According to r2SCAN+SOC, LaI2F (P6_3/mmc) has a r2SCAN gap with SOC of 2.68 eV.
At the r2SCAN+SOC level, C15H19NO5 (P-1) shows a r2SCAN gap with SOC of 2.48 eV.